DFT results

Zn3Sn2SiO9 (C2) by HSE06 → volume of the unit cell 466.8 Å³, number of formula units Z 2